Calculated properties

With r2SCAN, intrinsic part, bands filled at 300 K, we obtain for cubic perovskite NbBaO3 a SHC for spin along the spin-current direction (r2SCAN) of 0 ħ/e S/cm and a spin-Hall conductivity (SHC) at the r²SCAN level of -26 ħ/e S/cm.